Computed values

Within PBEsol, GeSc2S4 (F222) (remark: doubtful: it relaxed to a cell whose proportions differ from the given one's by over 8%) is found to have a unit cell volume (Z = 4) of 557.9 Å³. Within PBEsol, Nd2S3 (P-3m1, no. 164) is found to have a unit cell volume (5 atoms) of 118.0 Å³. TiHfPbCaO6 (P-42c, no. 112) was studied in PBEsol+U, where its conventional cell volume equals 251.1 Å³ and its number of formula units Z equals 2. Within vdW-DF-cx, Hf3TiN4 (R-3m) is found to have a cell volume (hexagonal axes) of 265.9 Å³ and a number of atoms in the cell of 24. Within r2SCAN, LiAl4O8H3 (R3m, no. 160) is found to have a volume of the unit cell (hexagonal axes, 48 atoms) of 373.0 Å³ and a volume per atom of 7.770 Å³. PbBaF4 (P4/mmm, no. 123) was studied in HSE06, where its volume of the unit cell equals 112.3 Å³, its number of atoms in the cell equals 6 and its volume per atom equals 18.71 Å³. Within PET-MAD-S 1.6+D3(BJ) (machine-learned potential), Zn4SeSPo2 (I-4, no. 82) is found to have a volume of the unit cell of 405.8 Å³, a number of formula units Z of 2 and a volume per atom of 25.36 Å³. Within r2SCAN, Al5CuZr2 (P4/mmm, no. 123) is found to have a unit cell volume of 133.0 Å³ and a number of atoms in the cell of 8. Within r2SCANh, Ga7In7Ag13IO28 (P3, no. 143) is found to have a unit-cell volume of 748.2 Å³ and a number of formula units Z of 1. Within r2SCAN+rVV10, HoGaBr6 (P-1) is found to have a cell volume (Z = 4) of 1062 Å³. V2Mg2O7 (C2/m, no. 12) was studied in r2SCAN, where its volume of the conventional unit cell equals 264.2 Å³ and its number of formula units Z equals 2. SnTaZr (P4/nmm, no. 129) was studied in r2SCAN, where its conventional cell volume (6 atoms) equals 126.8 Å³. Within HSE06, FeCr3Mo2 (R-3m, no. 166) is found to have a unit cell volume (hexagonal axes, Z = 3) of 222.5 Å³. PbIBr (Pnma) was studied in HSEsol, where its unit cell volume equals 396.8 Å³ and its number of atoms in the cell equals 12. NaCu3ZrSe2S2 (Cmm2) was studied in r2SCAN+SOC, where its conventional cell volume equals 396.4 Å³ and its number of formula units Z equals 2. Mg3MnO4 (Pmmm) was studied in LDA, where its volume of the unit cell equals 74.41 Å³, its number of atoms in the cell equals 8 and its volume per atom equals 9.301 Å³. Within PW91, wurtzite ZnO (P63mc) is found to have a cell volume of 48.93 Å³ and a number of atoms in the cell of 4. Within HSE06, La6Ni4N6SbP3 (Amm2) is found to have a cell volume (40 atoms) of 641.7 Å³. KRbCsAs7 (P1, no. 1) was studied in r2SCAN, where its unit cell volume (10 atoms) equals 375.0 Å³. Within r2SCAN+rVV10, Ga3Cu3Te4Se2 (Cc, no. 9) is found to have a unit cell volume of 1201 Å³ and a number of formula units Z of 4. Within PBE+U, Sr4Co6SO16 (Fmm2) is found to have a unit-cell volume of 1739 Å³ and a number of atoms in the cell of 108. Within r2SCAN+SOC, Cd2SnZn2Te5 (Imm2) is found to have a unit cell volume (20 atoms) of 685.7 Å³ and a volume per atom of 34.29 Å³. Within r2SCAN, Th2CoAu3 (P-6m2) is found to have a volume of the conventional unit cell (6 atoms) of 133.1 Å³. Within r2SCAN, ScInO2 (R-3m, no. 166) is found to have a unit cell volume (hexagonal axes) of 183.0 Å³ and a number of formula units Z of 3. Within PBE, Co3Fe (Pm-3m, no. 221) is found to have a volume of the unit cell (4 atoms) of 44.48 Å³. Within PET-OMat-S (machine-learned potential), HfTi2C2N (P3m1) is found to have a cell volume V of 64.81 Å³, a number of formula units Z of 1 and a volume per atom of 10.80 Å³. Pb2BiLa (P4/mmm, no. 123) was studied in r2SCAN, where its unit cell volume (Z = 1) equals 123.4 Å³. Mg4P6As12S (I-43m) was studied in r2SCAN, where its cell volume (46 atoms) equals 1198 Å³ and its volume per atom equals 26.04 Å³. Within r2SCAN, IrRhMo2 (Pmmm, no. 47) is found to have a cell volume (Z = 1) of 58.49 Å³. NbN (Fm-3m) was studied in r2SCAN, where its volume of the unit cell (8 atoms) equals 85.84 Å³ and its volume per atom equals 10.73 Å³. Within PBE, Sn2Lu2O7 (C2/m, no. 12) is found to have a unit cell volume of 353.1 Å³ and a number of formula units Z of 2. PdNi (P-3m1, no. 164) was studied in PBE, where its unit-cell volume equals 53.53 Å³, its number of formula units Z equals 2 and its volume per atom equals 13.38 Å³.